compound; space group; measured; method; result
junitoite (CaZn2Si2O7·H2O); -; CaZn2Si2O7(H2O) (junitoite, Ama2): density = 3.516 g/cm³ (single crystal, calculated from X-ray cell); r²SCAN+rVV10; "density 3.57 g/cm³; energy above competing phases 1 meV/atom; cohesive energy 5.24 eV/atom"
PbCoF6; R-3; -; r²SCAN+U; "density 5.68 g/cm³; energy above competing phases 10 meV/atom"
Ra-In-Sn compound RaInSn4; No. 191; -; r²SCAN+rVV10; "density 7.29 g/cm³; energy above competing phases 52 meV/atom; cohesive energy 3.32 eV/atom; states at Fermi level 0.45 per eV per atom"
La2AgSBr5; No. 8; -; r2SCAN meta-GGA; "density 4.92 g/cm³; cohesive energy 4.17 eV/atom"